Simulation summary

formula	space group	functional	result
L21 Ni2NbSn	-	DFT (r2SCAN)	average Bader charge of Ni -0.57 e; average Bader charge of Nb 1.09 e; average Bader charge of Sn 0.04 e
orthorhombic Ra2LuMoO6	Immm	r²SCAN+U	average Bader charge of Ra 1.61 e; average Bader charge of Lu 2.18 e; average Bader charge of Mo 2.63 e; average Bader charge of O -1.34 e